DFT results

crystal, symmetry, method, B0 [GPa]
Pd8Sn, I4/mmm, r2SCAN meta-GGA, 178